According to r²SCAN+U, F6 Ga1 Ni1 (R-3) (at T = 300 K) has a κ$_L$ along a of 9.6 W/m·K, a lattice thermal conductivity κ$_l$ in the b direction of 9.6 W/m·K and a lattice thermal conductivity κ$_l$ in the c direction of 14 W/m·K.

At the r2SCAN level, Al1 Mn1 S4 Y1 (Imma) (at T = 600 K) shows a κ$_L$ along a of 1.9 W/m·K, a lattice thermal conductivity κ$_l$ in the b direction of 2.0 W/m·K and a lattice thermal conductivity κ$_l$ in the c direction of 1.8 W/m·K.

At the r²SCAN+U level, Ca2 Nb1 O6 W1 (P2$_1$/c) (at T = 300 K) shows a lattice thermal conductivity (k$_L$) of 5.2 W/m·K, a phonon thermal conductivity of the isotopically pure crystal of 5.3 W/m·K, a lattice thermal conductivity at a grain size of 100 nm of 3.8 W/m·K, a phonon thermal diffusivity of 1.9 mm²/s, a constant-volume heat capacity of 2.69 MJ/(m³ K) and a heat-capacity-weighted mean anharmonic linewidth relative to frequency (%) of 2.2.

According to r²SCAN+U, F1 Mo1 O4 P1 (C2/m) (at T = 300 K) has a κ$_L$ along a of 4.1 W/m·K, a lattice thermal conductivity κ$_l$ in the b direction of 6.7 W/m·K and a lattice thermal conductivity κ$_l$ in the c direction of 3.7 W/m·K.

According to r²SCAN+U, Cr1 In1 O3 (Pnma) (at T = 600 K) has a κ$_L$ along a of 2.6 W/m·K, a lattice thermal conductivity κ$_l$ in the b direction of 2.1 W/m·K and a lattice thermal conductivity κ$_l$ in the c direction of 2.0 W/m·K.

At the r2SCAN level, O12 Se1 Y6 (R-3) (at T = 300 K) shows a κ$_L$ along a of 5.3 W/m·K, a lattice thermal conductivity κ$_l$ in the b direction of 5.3 W/m·K and a lattice thermal conductivity κ$_l$ in the c direction of 6.8 W/m·K.

At the r2SCAN level, Ag2 Ge1 O3 (P2$_1$2$_1$2$_1$) (at T = 300 K) shows a lattice thermal conductivity (k$_L$) of 1.4 W/m·K, a phonon thermal conductivity of the isotopically pure crystal of 1.4 W/m·K, a lattice thermal conductivity at a grain size of 100 nm of 1.2 W/m·K, a phonon thermal diffusivity of 0.59 mm²/s, a constant-volume heat capacity of 2.34 MJ/(m³ K) and a heat-capacity-weighted mean anharmonic linewidth relative to frequency (%) of 4.2.

At the r2SCAN level, AgTa3O8 (Ibam) (at 300 K) shows a lattice thermal conductivity (k$_L$) of 3.0 W/m·K, a phonon thermal conductivity of the isotopically pure crystal of 3.0 W/m·K, a lattice thermal conductivity at a grain size of 100 nm of 2.7 W/m·K, a phonon thermal diffusivity of 1.1 mm²/s, a constant-volume heat capacity of 2.83 MJ/(m³ K) and a heat-capacity-weighted mean anharmonic linewidth relative to frequency (%) of 3.3.

According to r2SCAN, Ca1 Mg1 O6 Te2 (C2/c) (at T = 300 K) has a lattice thermal conductivity (k$_L$) of 1.4 W/m·K, a phonon thermal conductivity of the isotopically pure crystal of 1.4 W/m·K, a lattice thermal conductivity at a grain size of 100 nm of 1.3 W/m·K, a phonon thermal diffusivity of 0.72 mm²/s, a constant-volume heat capacity of 1.96 MJ/(m³ K) and a heat-capacity-weighted mean anharmonic linewidth relative to frequency (%) of 4.1.

At the r2SCAN level, Ag1 N2 P1 (I-42d) (at T = 600 K) shows a lattice thermal conductivity (k$_L$) of 7.1 W/m·K, a phonon thermal conductivity of the isotopically pure crystal of 7.2 W/m·K, a lattice thermal conductivity at a grain size of 100 nm of 5.0 W/m·K, a phonon thermal diffusivity of 2.2 mm²/s, a constant-volume heat capacity of 3.27 MJ/(m³ K) and a heat-capacity-weighted mean anharmonic linewidth relative to frequency (%) of 3.3.

At the r²SCAN+rVV10 level, Ba1 S3 Sn1 (Pnma) (at T = 300 K) shows a lattice thermal conductivity (k$_L$) of 2.8 W/m·K, a phonon thermal conductivity of the isotopically pure crystal of 2.8 W/m·K, a lattice thermal conductivity at a grain size of 100 nm of 1.9 W/m·K, a phonon thermal diffusivity of 1.8 mm²/s, a constant-volume heat capacity of 1.58 MJ/(m³ K) and a heat-capacity-weighted mean anharmonic linewidth relative to frequency (%) of 2.2.

At the r2SCAN level, Ag1 Mn1 Se4 Sn1 (Imma) (at T = 300 K) (remark: metallic, and in good metals electrons carry most of the heat; the lattice part leaves out scattering by electrons, so may be too high) shows a lattice thermal conductivity (k$_L$) of 1.8 W/m·K, a phonon thermal conductivity of the isotopically pure crystal of 1.8 W/m·K, a lattice thermal conductivity at a grain size of 100 nm of 1.2 W/m·K, a phonon thermal diffusivity of 1.1 mm²/s, a constant-volume heat capacity of 1.64 MJ/(m³ K) and a heat-capacity-weighted mean anharmonic linewidth relative to frequency (%) of 3.5.